monoclinic Ca$_{2}$Ga$_{3}$Pd [Cm]
functional: r2SCAN, harmonic
r2SCAN first phonon gap ω$_{top}$/ω$_{bottom}$ (no gap = 1): 1
r2SCAN ZPE: 26.2 meV per atom
S$_{vib}$(298 K, r2SCAN): 220.8 J/(mol K)

Hg2Ga4GeSiP8 [Pm]
functional: r2SCAN, harmonic
r2SCAN first phonon gap ω$_{top}$/ω$_{bottom}$ (no gap = 1): 1.08
r2SCAN ZPE: 45.0 meV per atom
S$_{vib}$(298 K, r2SCAN): 448 J/(mol K)

Ba2CaTeO6 [Fm-3m]
functional: r2SCAN, harmonic
r2SCAN first phonon gap ω$_{top}$/ω$_{bottom}$ (no gap = 1): 1.32
r2SCAN ZPE: 57.7 meV per atom
S$_{vib}$(298 K, r2SCAN): 242 J/(mol K)

orthorhombic C$_{2}$GaTi$_{4}$ [Cmcm]
functional: r2SCAN, harmonic
r2SCAN first phonon gap ω$_{top}$/ω$_{bottom}$ (no gap = 1): 1.31
r2SCAN ZPE: 62.5 meV per atom
S$_{vib}$(298 K, r2SCAN): 133.0 J/(mol K)

orthorhombic Ho$_{2}$S$_{2}$Te [Immm]
functional: r2SCAN, harmonic
r2SCAN first phonon gap ω$_{top}$/ω$_{bottom}$ (no gap = 1): 1.15
r2SCAN ZPE: 28.9 meV per atom
S$_{vib}$(298 K, r2SCAN): 190.0 J/(mol K)

hexagonal Al$_{6}$FeGa$_{2}$ [P$\bar{6}$2m]
functional: r2SCAN, harmonic
r2SCAN first phonon gap ω$_{top}$/ω$_{bottom}$ (no gap = 1): 1
r2SCAN ZPE: 39.6 meV per atom
S$_{vib}$(298 K, r2SCAN): 252.0 J/(mol K)

delta-Pd2Al3 [P-3m1]
functional: r2SCAN, harmonic
r2SCAN first phonon gap ω$_{top}$/ω$_{bottom}$ (no gap = 1): 1.04
r2SCAN ZPE: 39.5 meV per atom
S$_{vib}$(298 K, r2SCAN): 138.5 J/(mol K)

orthorhombic BiIn$_{4}$P$_{3}$ [Amm2]
functional: r2SCAN+rVV10, harmonic
r2SCAN first phonon gap ω$_{top}$/ω$_{bottom}$ (no gap = 1): 1.52
r2SCAN ZPE: 31.8 meV per atom
S$_{vib}$(298 K, r2SCAN): 296.8 J/(mol K)